Computed values

| Formula | Space group | Theory | Result |
|---|---|---|---|
| tetragonal InKRb₂F₆ | - | r2SCAN meta-GGA | field gradient Vzz (Rb) -4.37 ×10²¹ V/m²; field gradient's asymmetry (Rb) 0.00; quadrupole coupling size (Rb) 14.1 MHz; highest NQR line (Rb) 7.06 MHz; field gradient Vzz (K) 0.146 ×10²¹ V/m²; field gradient's asymmetry (K) 0.00 |
| Ga₄CuMn₂ | I4/mmm, no. 139 | r2SCAN meta-GGA | field gradient Vzz (Mn) -2.00 ×10²¹ V/m²; field gradient's asymmetry (Mn) 0.87; quadrupole coupling size (Mn) 16.0 MHz; highest NQR line (Mn) 4.32 MHz; field gradient Vzz (Cu) 0.42 ×10²¹ V/m²; field gradient's asymmetry (Cu) 0.00 |